tetragonal Fe₂B(101)/rhombohedral As(0001)
functional: r²SCAN+rVV10
ideal work of separation (W_sep): 1.57 J/m2
closest atomic contact across the interface: 2.11 angstrom
contact potential difference Φ(film) − Φ(substrate): -0.19 eV

tetragonal BaHfN₂(001)/tetragonal BaTe₃(001)
functional: r²SCAN+rVV10
ideal work of separation (W_sep): 0.580 J/m2
closest atomic contact across the interface: 3.32 angstrom
dipole potential step across the interface: -3.27 eV

hexagonal InN(11-20)/orthorhombic BiInO₃(110)
functional: r²SCAN+rVV10
ideal work of separation (W_sep): 1.27 J/m2
closest atomic contact across the interface: 2.09 angstrom
dipole potential step across the interface: -0.0412 eV

monoclinic Ba₂TiO₄(10-1)/cubic CdSe(110)
functional: r²SCAN+rVV10
ideal work of separation (W_sep): 0.802 J/m2
closest atomic contact across the interface: 2.23 angstrom
dipole potential step across the interface: -2.27 eV

cubic LaH₂(111)/rhombohedral KErS₂(0001)
functional: r²SCAN+rVV10
remark: this method failed a lab check: work of separation
ideal work of separation (W_sep): 0.24 J/m2

P3121 Te(10-10) on P63/mmc Al5C3N(0001)
functional: r²SCAN+rVV10
ideal work of separation (W_sep): 0.417 J/m2
closest atomic contact across the interface: 2.89 angstrom
dipole potential step across the interface: 0.169 eV

cubic SrO(100)/rhombohedral Cs₂O(10-14), lattice match 3
functional: r²SCAN+rVV10
ideal work of separation (W_sep): 0.471 J/m2
closest atomic contact across the interface: 2.53 angstrom
dipole potential step across the interface: 1.45 eV

P-4m2 CdZnTe2(100) [zincblende (110)] on Ia-3 La2O3(110)
functional: r²SCAN+rVV10
ideal work of separation (W_sep): 0.49 J/m2
closest atomic contact across the interface: 2.19 angstrom
dipole potential step across the interface: 1.77 eV

tetragonal Sn(110)/triclinic HfZrO₄(110) [baddeleyite (110)], lattice match 2
functional: r²SCAN+rVV10
remark: this method failed a lab check: work of separation
ideal work of separation (W_sep): 0.808 J/m2

orthorhombic BiGaO₃(001)/orthorhombic Sb₂S₃(100)
functional: r²SCAN+rVV10
ideal work of separation (W_sep): 0.31 J/m2
closest atomic contact across the interface: 2.27 angstrom
dipole potential step across the interface: -0.22 eV

hexagonal InN(10-10)/cubic TmN(100)
functional: r²SCAN+rVV10
ideal work of separation (W_sep): 1.57 J/m2
closest atomic contact across the interface: 2.32 angstrom
dipole potential step across the interface: 1.36 eV

TaS₂ homobilayer
functional: r²SCAN+rVV10
remark: this method failed a lab check: work of separation
work of adhesion (Wad): 0.349 J/m2